Simulation summary

Cs$_2$GeTe$_3$ (space group C2/m) by r²SCAN+rVV10 => unit cell volume 1056 Å³, number of atoms in the cell 24, volume per atom 44.01 Å³
Os$_2$YB$_2$ (space group P4/nmm) by r2SCAN meta-GGA => unit-cell volume 134.4 Å³, number of formula units Z 2
zinc-blende gallium phosphide (space group F-43m) by DFT (PBE) => unit cell volume 167.3 Å³, number of formula units Z 4, volume per atom 20.92 Å³
ZnCd$_2$S$_3$ (space group P3m1) by r²SCAN+SOC => unit cell volume 140.1 Å³, number of atoms in the cell 6
Al$_2$In$_2$P$_3$Sb (space group Pm) by DFT-LDA => unit-cell volume 194.6 Å³, number of atoms in the cell 8
CdInPTe (space group R3m) by DFT-LDA => unit cell volume (hexagonal axes) 339.8 Å³, number of atoms in the cell 12
GaSe (space group Amm2) by r²SCAN+D3(BJ) => cell volume (Z = 8) 391.8 Å³, volume per atom 24.48 Å³
Mg$_4$Y$_2$Ca$_3$ (space group P-3m1) by r2SCAN meta-GGA => cell volume 276.3 Å³, number of atoms in the cell 9, volume per atom 30.70 Å³
In$_2$B$_6$N$_5$P$_3$ (space group P3m1) by r2SCAN meta-GGA => volume of the unit cell 167.3 Å³, number of atoms in the cell 16
Sn$_3$Zn$_2$La$_2$ (space group Cmcm) by r2SCAN meta-GGA => unit-cell volume (28 atoms) 727.2 Å³
YMg$_2$As$_2$ (space group P-3m1) by r2SCAN meta-GGA => cell volume V 111.0 Å³, number of formula units Z 1
Pd$_6$AlTe (space group P4/mmm) by r2SCAN meta-GGA => unit cell volume 124.8 Å³, number of formula units Z 1, volume per atom 15.60 Å³
Ti5AlMo3Ni3 (space group Cmm2) by HISS => volume of the unit cell (Z = 2) 343.1 Å³, volume per atom 14.29 Å³
LiInGeSe4 (space group I-4) by WC => unit-cell volume 358.1 Å³, number of formula units Z 2
RuSi (space group Pmmn) by MS-B86bl => unit cell volume (Z = 2) 52.60 Å³
Mg$_2$Ge$_3$O$_8$ (space group C2/m) by DFT (PBEsol) => cell volume (26 atoms) 271.0 Å³